Benchmark for high-pressure UO3

### Density
| source | value | notes |
|---|---|---|
| DFT-r2SCAN | 8.8 g/cm³ | calculated |
| DFT-HSE06 | 8.634 g/cm³ | calculated |
| r2SCAN+rVV10 | 8.99 g/cm³ | calculated |
| experiment | 8.85 g/cm³ | η, X-ray |